Formula & Symmetry & Theory & Colour parameter L* & Redness (a*) & Yellowness (b*) & C*ab \\
\hline
Ni3Zn5 & Cmmm & r²SCAN & 73 & 8 & 2 & 8 \\
BaYPt2Zn2 & P-3m1 & r²SCAN & 81 & -3 & 16 & 16 \\
MgZr4Zn3 & P4/mmm & r²SCAN & 80 & -1 & 0.00 & 1 \\
Sr3Ir2Zn4 & C2/m & r²SCAN & 78 & -1 & 1 & 1 \\